Si(111) with a Pt(111) overlayer, fit 2; r2SCAN+rVV10; shortest interatomic distance across the interface: 2.29 Å; interfacial dipole: 0.868 eV
CuInSe2(101) with a trigonal SiO2(10-10) overlayer; r2SCAN+rVV10; shortest interatomic distance across the interface: 2.00 Å
NaO(0001) with a Mg(10-10) overlayer; r2SCAN+rVV10; shortest interatomic distance across the interface: 1.93 Å; interfacial dipole: 2.08 eV
Y3TaO7(110) with a NbAs2(001) overlayer; r2SCAN+rVV10; shortest interatomic distance across the interface: 1.93 Å; interfacial dipole: 0.80 eV
monoclinic BiVO4(010) with a Rh(100) overlayer; r2SCAN+rVV10; shortest interatomic distance across the interface: 2.04 Å; interfacial dipole: -0.436 eV
CoGe2(110) with a ScS(100) overlayer; r2SCAN+rVV10; shortest interatomic distance across the interface: 2.19 Å; Φ(ScS) − Φ(CoGe2): -1.82 eV
trigonal SiO2(10-10) with a SrCu2O2(100) overlayer; r2SCAN+rVV10; shortest interatomic distance across the interface: 1.65 Å
monoclinic BiVO4(010) with a trigonal SiO2(10-10) overlayer; r2SCAN+rVV10; shortest interatomic distance across the interface: 1.64 Å
Pmmn Cu3Al(100) on F-43m GaN(110); r2SCAN+rVV10; shortest interatomic distance across the interface: 1.87 Å; interfacial dipole: 0.10 eV
SrCN2(01-12) with a FeCo(110) overlayer; r2SCAN+rVV10; shortest interatomic distance across the interface: 2.02 Å; interfacial dipole: 2.61 eV
Nb2O5(001) with a NbTe4(110) overlayer; r2SCAN+rVV10; shortest interatomic distance across the interface: 2.95 Å; interfacial dipole: -1.18 eV
Sb2TeSe2(0001) with a ScGe(001) overlayer; r2SCAN+rVV10; shortest interatomic distance across the interface: 2.67 Å
HfS2(0001) with a Nb(110) overlayer; r2SCAN+rVV10; shortest interatomic distance across the interface: 2.39 Å; interfacial dipole: -0.490 eV
SiO2(101) (I-42d) with a CsBr(110) overlayer, fit 3; r2SCAN+rVV10; shortest interatomic distance across the interface: 2.22 Å
SrBi2Ta2O9(100) with a BaO(100) overlayer; r2SCAN+rVV10; shortest interatomic distance across the interface: 2.18 Å; interfacial dipole: -3.49 eV
Pm-3m VRh3(110) on P2/c Lu2WO6(001); r2SCAN+rVV10; shortest interatomic distance across the interface: 1.83 Å; interfacial dipole: 0.324 eV
Pm-3m ScPt3(100) on P42/mnm TiO2(100); r2SCAN+rVV10; shortest interatomic distance across the interface: 1.99 Å; interfacial dipole: -0.863 eV
orthorhombic SrZrO3(010) with a Nb(110) overlayer, fit 2; r2SCAN+rVV10; shortest interatomic distance across the interface: 2.04 Å; interfacial dipole: 1.92 eV
Bi2Se3(0001) with a NiS(02-21) overlayer; r2SCAN+rVV10; shortest interatomic distance across the interface: 2.32 Å; interfacial dipole: 0.48 eV
Immm Nb3B4(001) on Cmmm Ta5B6(010); r2SCAN+rVV10; shortest interatomic distance across the interface: 2.36 Å
hexagonal MoS2(0001) with a CuAu3(111) overlayer; r2SCAN+rVV10; shortest interatomic distance across the interface: 2.60 Å; interfacial dipole: 0.470 eV
rhombohedral GeTe(11-20) with an Au(111) overlayer; r2SCAN+rVV10; shortest interatomic distance across the interface: 2.54 Å; interfacial dipole: 0.64 eV
AlInP2(001) [zincblende (100)] with a MgSiAs2(001) overlayer, fit 3; r2SCAN+rVV10; shortest interatomic distance across the interface: 2.27 Å
Li2O(111) with a trigonal SiO2(10-10) overlayer; r2SCAN+rVV10; shortest interatomic distance across the interface: 1.61 Å